Mg5Te4S (space group I-4) (temperature: 600, bands: hse06, carriers: electrons, doping: 19) was studied in AMSET without the carriers' screening of phonons (r2SCAN's bands fitted to HSE06's, with spin-orbit coupling), where its AMSET-predicted Seebeck coefficient α at 600 K for 10¹⁹ cm⁻³ electron doping equals -210 μV K⁻¹, its maximum n-type power factor at 600 K (AMSET) equals 7.4 μW/(cm K²), its (S²σ)_max along the best-performing axis (n-type, T = 600 K, AMSET) equals 7.5 μW/(cm K²), its AMSET peak σS² along the most favourable axis divided by σS² along the least favourable axis at equal n-type doping and 600 K equals 1.0 and its peak n-type ZT at 600 K with an assumed lattice thermal conductivity equals 0.24.